First-principles data

| Formula | Space group | Functional | Result |
|---|---|---|---|
| rhombohedral ZnSi$_{2}$Te | R3m | r²SCAN+rVV10 | unit cell volume (hexagonal axes) 284.4 Å³; number of formula units Z 3 |
| monoclinic AgCoV$_{3}$O$_{8}$ | Cm | PBE+U | unit cell volume (Z = 2) 296.9 Å³ |
| BaWS4 | P21/c | r2SCAN meta-GGA | unit cell volume 682.6 Å³; number of formula units Z 4; volume per atom 28.44 Å³ |
| RbK4AuAs2 | #166 | MACE-MPA-0+D3(BJ) (machine-learned potential) | unit cell volume (hexagonal axes, 24 atoms) 742.3 Å³ |
| monoclinic Ag$_{3}$CuNi$_{2}$Sn$_{2}$ | Pm | DFT (PBEsol) | unit cell volume (8 atoms) 124.1 Å³; volume per atom 15.51 Å³ |
| monoclinic Fe$_{3}$PtSb$_{8}$ | P2/m | r2SCAN meta-GGA | unit cell volume (Z = 1) 260.6 Å³ |
| cubic MgNi$_{2}$Ge | Fm$\bar{3}$m | r2SCAN meta-GGA | unit cell volume 199.4 Å³; number of formula units Z 4; volume per atom 12.46 Å³ |
| antifluorite Mg2Ge | Fm-3m | r2SCAN meta-GGA | unit cell volume (12 atoms) 256.5 Å³ |
| rhombohedral LuCoH$_{6}$ | R$\bar{3}$m | r2SCAN meta-GGA | unit cell volume (hexagonal axes, Z = 3) 167.3 Å³ |
| HgCl2 | P3m1 | rVV10 | unit cell volume (9 atoms) 234.2 Å³ |
| rhombohedral Rb$_{3}$LaBr$_{6}$ | R$\bar{3}$ | SevenNet-0 (machine-learned potential) | unit cell volume (hexagonal axes, 30 atoms) 1399 Å³ |
| W3Ge2Si4 | Fmm2 | PET-MAD-S 1.6 (machine-learned potential) | unit cell volume 500.6 Å³; number of atoms in the cell 36; volume per atom 13.91 Å³ |